According to r²SCAN shifted to the HSE06 gap, Ba2Mg3H10 (C2/m) has an optical absorption edge at 1 μm⁻¹ (direct transitions only) of 4.49 eV, a calculated absorption onset energy minus bandgap of 0.46 eV, an optical absorption edge at 10 μm⁻¹ (direct transitions only) of 4.80 eV, an α at 589 nm (direct transitions only) of 0.00 per μm and a photovoltaic efficiency limit of a 0.5 μm film from direct optical transitions of 0.0 %.
At the r²SCAN+U shifted to the HSE06 gap level, NaLi2CeI6 (R3) shows an optical absorption edge at 1 μm⁻¹ (direct transitions only) of 4.69 eV, a calculated absorption onset energy minus bandgap of 0.57 eV, an optical absorption edge at 10 μm⁻¹ (direct transitions only) of 5.61 eV, an α at 589 nm (direct transitions only) of 0.00 per μm and a photovoltaic efficiency limit of a 0.5 μm film from direct optical transitions of 0.0 %.
At the r²SCAN+rVV10 shifted to the HSE06 gap level, C18H34N4O6 (P-1, triclinic) shows an optical absorption edge at 1 μm⁻¹ (direct transitions only) of 4.93 eV, a calculated absorption onset energy minus bandgap of 0.00 eV, an optical absorption edge at 10 μm⁻¹ (direct transitions only) of 5.21 eV, an α at 589 nm (direct transitions only) of 0.00 per μm and a photovoltaic efficiency limit of a 0.5 μm film from direct optical transitions of 0.0 %.
At the r²SCAN shifted to the HSE06 gap level, Na3Tb2TmS6 (C2/m) (remark: 4f levels left out) shows an optical absorption edge at 1 μm⁻¹ (direct transitions only) of 4.02 eV, a calculated absorption onset energy minus bandgap of 0.82 eV, an optical absorption edge at 10 μm⁻¹ (direct transitions only) of 4.08 eV, an α at 589 nm (direct transitions only) of 0.00 per μm and a photovoltaic efficiency limit of a 0.5 μm film from direct optical transitions of 0.0 %.
At the r²SCAN+rVV10 shifted to the HSE06 gap level, ordered Cs0.5Rb0.375K0.125H (R-3m, rhombohedral) shows an optical absorption edge at 1 μm⁻¹ (direct transitions only) of 3.45 eV, a calculated absorption onset energy minus bandgap of 0.12 eV, an optical absorption edge at 10 μm⁻¹ (direct transitions only) of 3.97 eV, an α at 589 nm (direct transitions only) of 0.00 per μm and a photovoltaic efficiency limit of a 0.5 μm film from direct optical transitions of 1.5 %.
At the r²SCAN shifted to the HSE06 gap level, baddeleyite-type TiO2 shows an optical absorption edge at 1 μm⁻¹ (direct transitions only) of 3.93 eV, a calculated absorption onset energy minus bandgap of 0.09 eV, an optical absorption edge at 10 μm⁻¹ (direct transitions only) of 4.15 eV, an α at 589 nm (direct transitions only) of 0.00 per μm and a photovoltaic efficiency limit of a 0.5 μm film from direct optical transitions of 0.1 %.
According to r²SCAN+U shifted to the HSE06 gap, MgNiCm2O6 (R-3, rhombohedral) has an optical absorption edge at 1 μm⁻¹ (direct transitions only) of 2.98 eV, a calculated absorption onset energy minus bandgap of 0.23 eV, an optical absorption edge at 10 μm⁻¹ (direct transitions only) of 3.09 eV, an α at 589 nm (direct transitions only) of 0.00 per μm and a photovoltaic efficiency limit of a 0.5 μm film from direct optical transitions of 4.4 %.
According to r²SCAN shifted to the HSE06 gap, Ba5(PO4)3F (P63/m, hexagonal) has an optical absorption edge at 1 μm⁻¹ (direct transitions only) of 7.60 eV, a calculated absorption onset energy minus bandgap of 0.68 eV, an optical absorption edge at 10 μm⁻¹ (direct transitions only) of 7.78 eV, an α at 589 nm (direct transitions only) of 0.00 per μm and a photovoltaic efficiency limit of a 0.5 μm film from direct optical transitions of 0.0 %.
According to r²SCAN+rVV10 shifted to the HSE06 gap, LaCmO2Br2 (P4mm) has an optical absorption edge at 1 μm⁻¹ (direct transitions only) of 5.45 eV, a calculated absorption onset energy minus bandgap of 0.12 eV, an optical absorption edge at 10 μm⁻¹ (direct transitions only) of 5.50 eV, an α at 589 nm (direct transitions only) of 0.00 per μm and a photovoltaic efficiency limit of a 0.5 μm film from direct optical transitions of 0.0 %.
According to r²SCAN shifted to the HSE06 gap, ErPO4 (I41/amd, tetragonal) (remark: 4f levels left out) has an optical absorption edge at 1 μm⁻¹ (direct transitions only) of 8.34 eV, a calculated absorption onset energy minus bandgap of 0.25 eV, an optical absorption edge at 10 μm⁻¹ (direct transitions only) of 8.50 eV, an α at 589 nm (direct transitions only) of 0.00 per μm and a photovoltaic efficiency limit of a 0.5 μm film from direct optical transitions of 0.0 %.
According to r²SCAN shifted to the HSE06 gap, Y2AmF8 (C2/m, monoclinic) has an optical absorption edge at 1 μm⁻¹ (direct transitions only) of 3.37 eV, a calculated absorption onset energy minus bandgap of 0.54 eV, an optical absorption edge at 10 μm⁻¹ (direct transitions only) of 4.54 eV, an α at 589 nm (direct transitions only) of 0.00 per μm and a photovoltaic efficiency limit of a 0.5 μm film from direct optical transitions of 2.1 %.
According to r²SCAN shifted to the HSE06 gap, Pb(SeO3)2 (P21/c, monoclinic) has an optical absorption edge at 1 μm⁻¹ (direct transitions only) of 3.13 eV, a calculated absorption onset energy minus bandgap of 0.44 eV, an optical absorption edge at 10 μm⁻¹ (direct transitions only) of 3.45 eV, an α at 589 nm (direct transitions only) of 0.00 per μm and a photovoltaic efficiency limit of a 0.5 μm film from direct optical transitions of 2.9 %.
According to r²SCAN shifted to the HSE06 gap, LiZr(CO3)(PO4) (P21, monoclinic) has an optical absorption edge at 1 μm⁻¹ (direct transitions only) of 6.38 eV, a calculated absorption onset energy minus bandgap of 0.10 eV, an optical absorption edge at 10 μm⁻¹ (direct transitions only) of 6.86 eV, an α at 589 nm (direct transitions only) of 0.00 per μm and a photovoltaic efficiency limit of a 0.5 μm film from direct optical transitions of 0.0 %.
At the r²SCAN shifted to the HSE06 gap level, AgInF6 (R-3, rhombohedral) shows an optical absorption edge at 1 μm⁻¹ (direct transitions only) of 2.88 eV, a calculated absorption onset energy minus bandgap of 0.03 eV, an optical absorption edge at 10 μm⁻¹ (direct transitions only) of 2.99 eV, an α at 589 nm (direct transitions only) of 0.00 per μm and a photovoltaic efficiency limit of a 0.5 μm film from direct optical transitions of 4.1 %.
According to r²SCAN+U shifted to the HSE06 gap, MnV4O12 (P1, triclinic) has an optical absorption edge at 1 μm⁻¹ (direct transitions only) of 3.06 eV, a calculated absorption onset energy minus bandgap of 0.07 eV, an optical absorption edge at 10 μm⁻¹ (direct transitions only) of 3.54 eV, an α at 589 nm (direct transitions only) of 0.00 per μm and a photovoltaic efficiency limit of a 0.5 μm film from direct optical transitions of 3.8 %.
According to r²SCAN shifted to the HSE06 gap, KLiPO3F·H2O (P21/c, monoclinic) has an optical absorption edge at 1 μm⁻¹ (direct transitions only) of 7.98 eV, a calculated absorption onset energy minus bandgap of 0.98 eV, an optical absorption edge at 10 μm⁻¹ (direct transitions only) of 8.94 eV, an α at 589 nm (direct transitions only) of 0.00 per μm and a photovoltaic efficiency limit of a 0.5 μm film from direct optical transitions of 0.0 %.
At the r²SCAN+rVV10 shifted to the HSE06 gap level, Ca2SBr2 (R-3m, rhombohedral) shows an optical absorption edge at 1 μm⁻¹ (direct transitions only) of 5.37 eV, a calculated absorption onset energy minus bandgap of 0.77 eV, an optical absorption edge at 10 μm⁻¹ (direct transitions only) of 5.39 eV, an α at 589 nm (direct transitions only) of 0.00 per μm and a photovoltaic efficiency limit of a 0.5 μm film from direct optical transitions of 0.0 %.
According to r²SCAN+rVV10 shifted to the HSE06 gap, ordered ZnI0.5Br1.5 (Pmm2, orthorhombic) has an optical absorption edge at 1 μm⁻¹ (direct transitions only) of 3.88 eV, a calculated absorption onset energy minus bandgap of 0.87 eV, an optical absorption edge at 10 μm⁻¹ (direct transitions only) of 5.09 eV, an α at 589 nm (direct transitions only) of 0.00 per μm and a photovoltaic efficiency limit of a 0.5 μm film from direct optical transitions of 0.7 %.
At the r²SCAN shifted to the HSE06 gap+SOC level, BiAlO3 (C2/c, monoclinic) shows an optical absorption edge at 1 μm⁻¹ (direct transitions only) of 3.10 eV, a calculated absorption onset energy minus bandgap of 0.08 eV, an optical absorption edge at 10 μm⁻¹ (direct transitions only) of 3.92 eV, an α at 589 nm (direct transitions only) of 0.00 per μm and a photovoltaic efficiency limit of a 0.5 μm film from direct optical transitions of 3.3 %.
At the r²SCAN shifted to the HSE06 gap level, KH3As4O12 (P1) shows an optical absorption edge at 1 μm⁻¹ (direct transitions only) of 5.41 eV, a calculated absorption onset energy minus bandgap of 0.24 eV, an optical absorption edge at 10 μm⁻¹ (direct transitions only) of 6.26 eV, an α at 589 nm (direct transitions only) of 0.00 per μm and a photovoltaic efficiency limit of a 0.5 μm film from direct optical transitions of 0.0 %.
According to r²SCAN+rVV10 shifted to the HSE06 gap, RbNa2PuI6 (R3, rhombohedral) has an optical absorption edge at 1 μm⁻¹ (direct transitions only) of 3.74 eV, a calculated absorption onset energy minus bandgap of 0.86 eV, an optical absorption edge at 10 μm⁻¹ (direct transitions only) of 5.26 eV, an α at 589 nm (direct transitions only) of 0.00 per μm and a photovoltaic efficiency limit of a 0.5 μm film from direct optical transitions of 1.2 %.
According to r²SCAN+rVV10 shifted to the HSE06 gap, C12H12HoNaO12 (C2221, orthorhombic) (remark: 4f levels left out) has an optical absorption edge at 1 μm⁻¹ (direct transitions only) of 4.46 eV, a calculated absorption onset energy minus bandgap of 0.70 eV, an optical absorption edge at 10 μm⁻¹ (direct transitions only) of 4.51 eV, an α at 589 nm (direct transitions only) of 0.00 per μm and a photovoltaic efficiency limit of a 0.5 μm film from direct optical transitions of 0.0 %.
At the r²SCAN shifted to the HSE06 gap+SOC level, PbTeF6 (P21/c, monoclinic) shows an optical absorption edge at 1 μm⁻¹ (direct transitions only) of 5.58 eV, a calculated absorption onset energy minus bandgap of 0.04 eV, an optical absorption edge at 10 μm⁻¹ (direct transitions only) of 5.89 eV, an α at 589 nm (direct transitions only) of 0.00 per μm and a photovoltaic efficiency limit of a 0.5 μm film from direct optical transitions of 0.0 %.
At the r²SCAN shifted to the HSE06 gap level, RbNbO3 (P-1, triclinic) shows an optical absorption edge at 1 μm⁻¹ (direct transitions only) of 5.11 eV, a calculated absorption onset energy minus bandgap of 0.04 eV, an optical absorption edge at 10 μm⁻¹ (direct transitions only) of 5.47 eV, an α at 589 nm (direct transitions only) of 0.00 per μm and a photovoltaic efficiency limit of a 0.5 μm film from direct optical transitions of 0.0 %.
According to r²SCAN+rVV10 shifted to the HSE06 gap, Rb3Ho2BiS6 (C2/m) (remark: 4f levels left out) has an optical absorption edge at 1 μm⁻¹ (direct transitions only) of 3.88 eV, a calculated absorption onset energy minus bandgap of 0.37 eV, an optical absorption edge at 10 μm⁻¹ (direct transitions only) of 4.01 eV, an α at 589 nm (direct transitions only) of 0.00 per μm and a photovoltaic efficiency limit of a 0.5 μm film from direct optical transitions of 0.1 %.
At the r²SCAN+rVV10 shifted to the HSE06 gap level, Fr2NpO2Br4 (P21/c, monoclinic) shows an optical absorption edge at 1 μm⁻¹ (direct transitions only) of 3.12 eV, a calculated absorption onset energy minus bandgap of 0.36 eV, an optical absorption edge at 10 μm⁻¹ (direct transitions only) of 3.18 eV, an α at 589 nm (direct transitions only) of 0.00 per μm and a photovoltaic efficiency limit of a 0.5 μm film from direct optical transitions of 2.9 %.
According to r²SCAN+rVV10 shifted to the HSE06 gap, Ge5F12 (P21/c, monoclinic) has an optical absorption edge at 1 μm⁻¹ (direct transitions only) of 5.87 eV, a calculated absorption onset energy minus bandgap of 0.07 eV, an optical absorption edge at 10 μm⁻¹ (direct transitions only) of 6.00 eV, an α at 589 nm (direct transitions only) of 0.00 per μm and a photovoltaic efficiency limit of a 0.5 μm film from direct optical transitions of 0.0 %.
According to r²SCAN shifted to the HSE06 gap, Zn2InPN4 (Pmn21) has an optical absorption edge at 1 μm⁻¹ (direct transitions only) of 3.32 eV, a calculated absorption onset energy minus bandgap of 0.50 eV, an optical absorption edge at 10 μm⁻¹ (direct transitions only) of 4.63 eV, an α at 589 nm (direct transitions only) of 0.00 per μm and a photovoltaic efficiency limit of a 0.5 μm film from direct optical transitions of 2.0 %.
According to r²SCAN+rVV10 shifted to the HSE06 gap, C8H4N2 (P21/c, monoclinic) has an optical absorption edge at 1 μm⁻¹ (direct transitions only) of 4.11 eV, a calculated absorption onset energy minus bandgap of 0.00 eV, an optical absorption edge at 10 μm⁻¹ (direct transitions only) of 4.27 eV, an α at 589 nm (direct transitions only) of 0.00 per μm and a photovoltaic efficiency limit of a 0.5 μm film from direct optical transitions of 0.0 %.
According to r²SCAN shifted to the HSE06 gap, LiCa2AtO6 (R-3) has an optical absorption edge at 1 μm⁻¹ (direct transitions only) of 3.46 eV, a calculated absorption onset energy minus bandgap of 0.35 eV, an optical absorption edge at 10 μm⁻¹ (direct transitions only) of 3.73 eV, an α at 589 nm (direct transitions only) of 0.00 per μm and a photovoltaic efficiency limit of a 0.5 μm film from direct optical transitions of 1.5 %.
At the r²SCAN+rVV10 shifted to the HSE06 gap level, Cs4PoO4 (P-1, triclinic) shows an optical absorption edge at 1 μm⁻¹ (direct transitions only) of 3.28 eV, a calculated absorption onset energy minus bandgap of 0.03 eV, an optical absorption edge at 10 μm⁻¹ (direct transitions only) of 3.76 eV, an α at 589 nm (direct transitions only) of 0.00 per μm and a photovoltaic efficiency limit of a 0.5 μm film from direct optical transitions of 2.3 %.
At the r²SCAN+rVV10 shifted to the HSE06 gap level, RbTlBeCl4 (P21/m, monoclinic) shows an optical absorption edge at 1 μm⁻¹ (direct transitions only) of 5.85 eV, a calculated absorption onset energy minus bandgap of 0.14 eV, an optical absorption edge at 10 μm⁻¹ (direct transitions only) of 5.95 eV, an α at 589 nm (direct transitions only) of 0.00 per μm and a photovoltaic efficiency limit of a 0.5 μm film from direct optical transitions of 0.0 %.